DFT results

compound & space group & case & method & result \\
\hline
MnGa$_{2}$TeO$_{8}$ & Cmmm, orthorhombic & at T = 300 K & r²SCAN+U & median velocity of phonons carrying heat along the worst-conducting direction 2.8 km s⁻¹; median τ of heat-carrying phonons along the direction of lowest κ 9.7 ps \\
Gd$_{2}$OSe$_{2}$ & Pnma, orthorhombic & at T = 600 K & r2SCAN meta-GGA & median velocity of phonons carrying heat along the worst-conducting direction 1.4 km s⁻¹; median τ of heat-carrying phonons along the direction of lowest κ 12 ps \\
SrB$_{2}$S$_{4}$ & P2$_{1}$/c, monoclinic & at T = 600 K & r2SCAN meta-GGA & median velocity of phonons carrying heat along the worst-conducting direction 1.9 km s⁻¹; median τ of heat-carrying phonons along the direction of lowest κ 7.1 ps \\
SrBiO$_{2}$Br & Cmcm, orthorhombic & at T = 600 K & r2SCAN meta-GGA & median group speed of heat-carrying modes in the direction of best heat conduction 1.9 km s⁻¹; median lifetime of the phonons responsible for heat conduction along the easiest heat-flow direction 3.3 ps \\